When TcGa6InSi8O28 (P1) is calculated with DFT-r2SCAN, the magnetic moment is 4.00 μB/formula unit. We ran HSE06+D3 on BiGaSe3 (Ama2) and found that its magnetic moment is 0.00 μB/formula unit. When AgNbLa2 (P4/nmm) is calculated with DFT-PBEsol, the magnetic moment is 0.00 μB/formula unit. We ran DFT-r2SCAN on ZnCo4MgY2 (Pmm2) and found that its magnetic moment is 6.2 μB/formula unit. We ran DFT-HSE06 on CuGa2Si2As5 (C2) and found that its magnetic moment is 0.00 μB/formula unit. We ran PBEsol+SOC on Gd2ScInO (P4/mmm) (remark: not the ground state) and found that its magnetic moment is 14.09 μB/formula unit. When Pd4Sc4Y5 (I4/m) is calculated with DFT-r2SCAN, the magnetic moment is 0.00 μB/formula unit. When AlCu2Co (P4mm) is calculated with DFT-r2SCAN (remark: another spin order may be lower), the magnetic moment is 0.81 μB/formula unit. We ran DFT-r2SCAN on Fe2Mn4Na5Sb6 (P1) and found that its magnetic moment is 0.00 μB/formula unit. When HfY2CaSe6 (C2/m) is calculated with DFT-r2SCAN, the magnetic moment is 0.00 μB/formula unit. We ran DFT-r2SCAN on Be2SrN2 (P4/mbm) and found that its magnetic moment is 0.00 μB/formula unit. When AlFeTi2O6 (Pmm2) is calculated with rev-vdW-DF2 (remark: another spin order may be lower), the magnetic moment is 5.47 μB/formula unit. When PtBaO3 (Pm-3m) is calculated with DFT-r2SCAN, the magnetic moment is 0.00 μB/formula unit. We ran DFT-HSE06 on SrNiO2 (P4/mmm) and found that its magnetic moment is 0.00 μB/formula unit. We ran DFT-r2SCAN on GaInAg2Te2Se2 (P1) and found that its magnetic moment is 0.00 μB/formula unit. We ran DFT-PBE on AlTi2B6 (P6/mmm) and found that its magnetic moment is 0.00 μB/formula unit. When FeCoCsO4 (P312) is calculated with DFT-r2SCAN, the magnetic moment is 0.00 μB/formula unit. We ran DFT-r2SCAN on MoBaS3 (Pnma) and found that its magnetic moment is 1.4 μB/formula unit. We ran DFT-r2SCAN on MgSbO4H (Pm) and found that its magnetic moment is 0.00 μB/formula unit. When SnCd3Na (I4/mmm) is calculated with DFT-r2SCAN, the magnetic moment is 0.00 μB/formula unit. We ran DFT-r2SCAN on In4Cd3Ag8Mg (Pm-3m) and found that its magnetic moment is 0.00 μB/formula unit. We ran DFT-r2SCAN on TaNbTiVSe8 (P-1) (remark: another spin order may be lower) and found that its magnetic moment is 2.6 μB/formula unit. We ran DFT-r2SCAN on A15 Mo3Si (Pm-3n) and found that its magnetic moment is 0.00 μB/formula unit. We ran DFT-PBEsol on Mn4Te3Se (Pm-3m) (remark: not the ground state) and found that its magnetic moment is 17.57 μB/formula unit.